DFT results

## C14H19NO (space group Pc)
r²SCAN+rVV10 shifted to the HSE06 gap results
static refractive index n(0): 1.70
clamped-ion dielectric permittivity ε(∞): 2.87
index of refraction n for 589 nm light: 1.72
long-wavelength birefringence: 0.096
optical birefringence at 589 nm: 0.106
Abbe coefficient: 34

## C4H8CuF2N2O2 (space group P21/c)
r²SCAN+rVV10 shifted to the HSE06 gap results
static refractive index n(0): 1.59
clamped-ion dielectric permittivity ε(∞): 2.54
index of refraction n for 589 nm light: 1.61
long-wavelength birefringence: 0.113
optical birefringence at 589 nm: 0.120
Abbe coefficient: 48